| Crystal | Symmetry | Method | Result |
|---|---|---|---|
| Mg2Ir5GaB2 | P4/mbm | r2SCAN meta-GGA | mean net atomic charge of Mg from Bader analysis 1.66 e; mean net atomic charge of Ir from Bader analysis -0.86 e; mean net atomic charge of Ga from Bader analysis 0.69 e; mean net atomic charge of B from Bader analysis 0.15 e |
| Ag3PdSc3O8 | C2/m | HSE06 hybrid DFT | calculated smallest valence-to-conduction band separation at the same k-point 2.37 eV; calculated electronic band gap E_g with SOC included 2.22 eV |